Simulation summary

We ran r2SCAN on tetragonal Pt₄Y₂Ge₃Sb in #115 and found that its Y 4d PDOS at EF (states/eV/Y atom) is 0.59, its Pt 5d PDOS at EF (states/eV/Pt atom) is 0.53, its Ge 4s PDOS at EF (states/eV/Ge atom) is 0.052, its Ge 4p PDOS at EF (states/eV/Ge atom) is 0.42, its Sb 5s PDOS at EF (states/eV/Sb atom) is 0.051 and its Sb 5p PDOS at EF (states/eV/Sb atom) is 0.30.